Simulation summary

1. tetragonal Ag₂HgSiTe₄ [I4̄2m, no. 121]: r2SCAN+rVV10 G-modulus 13.8 GPa, elastic modulus (E) 37.7 GPa, Poisson ratio 0.37, volumetric mass density 6.40 g/cm^3, bulk modulus 47.8 GPa, universal anisotropy index (5G_V/GR + KV/KR − 6) 0.87
2. tetragonal Sr₂PdO₄ [I4/mmm, no. 139]: r²SCAN interband ε2 averaged over 800–2500 nm 4.6
3. orthorhombic Pd₆Zn₅Si [Immm, no. 71]: r²SCAN hyperbolic window width 0.00 eV, interband ε2 averaged over 800–2500 nm 29
4. triclinic KLi₂PbF₈ [P1̄, no. 2]: r²SCAN nearest-neighbour bond length d(Li–F) 1.92 angstrom, F–F nearest-neighbor distance 1.95 angstrom, nearest-neighbour bond length d(Pb–F) 2.07 angstrom, nearest-neighbour bond length d(K–F) 2.63 angstrom
5. tetragonal Fe₄NiIrSi₂ [P4̄m2, no. 115]: r²SCAN saturation magnetic polarisation Js 1.34 T, spin polarization ratio at the Fermi level 14 %
6. triclinic Sb₂O(SO₄)(TeO₃) [P1̄, no. 2], CB electrons: HSE06 + SOC max. power factor/τ (T = 300 K) 10 ×10¹⁰ W/(m K² s), max. power factor/τ (T = 600 K) 14 ×10¹⁰ W/(m K² s), max. power factor/τ (T = 900 K) 15 ×10¹⁰ W/(m K² s)
7. tetragonal Ta₃VRh₄ [I4/mmm, no. 139]: PET-OMat-S (machine-learned potential) V/N 15 Å3/atom
8. tetragonal SrPbMo₂O₈ [I4̄m2, no. 119]: r²SCAN VB1–VB2 splitting 0.54 eV